SevenNet-0 (machine-learned potential) predicts that PtLaSi (I4<sub>1</sub>md) has a unit-cell volume of 268.7 Å³ and a number of atoms in the cell of 12. r²SCAN predicts that PtAgSb (F-43m) has a volume of the unit cell of 251.8 Å³ and a number of atoms in the cell of 12. r²SCAN+rVV10 gives TlBrF<sub>2</sub> (C2/m) a unit cell volume of 335.4 Å³ and a number of atoms in the cell of 16. r²SCAN predicts that geikielite (magnesium titanate) has a unit cell volume (hexagonal axes, 30 atoms) of 306.8 Å³ and a volume per atom of 10.23 Å³. SevenNet-l3i5 (machine-learned potential) gives In<sub>2</sub>Cu<sub>9</sub>Au (P3m1) a volume of the conventional unit cell (12 atoms) of 173.2 Å³. GGA-PBEsol predicts that Re<sub>8</sub>Zr<sub>3</sub>Hf (P3m1) has a volume of the unit cell of 204.0 Å³, a number of atoms in the cell of 12 and a volume per atom of 17.00 Å³. DFT-LDA predicts that Mg2SnTe3 (P-3m1) has a volume of the unit cell (Z = 1) of 160.7 Å³ and a volume per atom of 26.78 Å³. r²SCAN gives Ti2MnAl (Pmma) a volume of the conventional unit cell of 116.2 Å³ and a number of formula units Z of 2. GGA-PBEsol predicts that Ta<sub>2</sub>CaKO<sub>6</sub> (Cmmm) has a unit cell volume of 251.9 Å³ and a number of atoms in the cell of 20. r²SCANh predicts that cubic lead scandium niobate (Fm-3m) has a volume of the unit cell of 533.6 Å³, a number of atoms in the cell of 40 and a volume per atom of 13.34 Å³. SevenNet-0 (machine-learned potential) gives PbAgPtMn (P-43m) a cell volume of 304.8 Å³ and a number of atoms in the cell of 16. PET-OMat-S (machine-learned potential) predicts that NdGa (Cmcm) has a unit cell volume of 212.3 Å³ and a number of atoms in the cell of 8. r²SCAN+D4 predicts that AsP (P6<sub>3</sub>mc) has a unit cell volume of 90.52 Å³, a number of formula units Z of 2 and a volume per atom of 22.63 Å³. MACE-MPA-0 (machine-learned potential) gives rutile niobium dioxide (P4<sub>2</sub>/mnm) a unit cell volume (6 atoms) of 73.36 Å³ and a volume per atom of 12.23 Å³. r²SCAN gives V<sub>3</sub>Ti (Cmcm) a cell volume of 227.7 Å³, a number of atoms in the cell of 16 and a volume per atom of 14.23 Å³. PET-OMat-S (machine-learned potential) gives lanthanum dicarbide (C2/c) a volume of the unit cell of 206.6 Å³ and a number of formula units Z of 4. HSE predicts that InAgI<sub>2</sub> (I4/mcm) has a conventional cell volume of 550.7 Å³ and a number of formula units Z of 4. SevenNet-l3i5 (machine-learned potential) gives RhNb (P4/mmm) a unit cell volume of 32.15 Å³ and a number of formula units Z of 1. MS2 predicts that Ir<sub>5</sub>Si<sub>3</sub> (Pbam) has a unit cell volume of 213.8 Å³ and a number of atoms in the cell of 16. GGA-PBE predicts that AlSc<sub>2</sub>N<sub>3</sub> (Immm) has a cell volume (12 atoms) of 127.3 Å³ and a volume per atom of 10.60 Å³. r²SCAN+rVV10 predicts that SbSiTe3 (R-3, No. 148) has a unit cell volume (hexagonal axes) of 972.3 Å³ and a number of formula units Z of 6. GGA-PBEsol predicts that SnZr<sub>4</sub>C<sub>2</sub>As (P-6m2) has a volume of the conventional unit cell (8 atoms) of 134.6 Å³. GGA-PBE predicts that SnTa4C3Ge2 (P3m1) has a unit cell volume of 173.8 Å³, a number of formula units Z of 1 and a volume per atom of 17.38 Å³. r²SCAN predicts that FeRuPt14 (Amm2) has a volume of the conventional unit cell (32 atoms) of 483.5 Å³.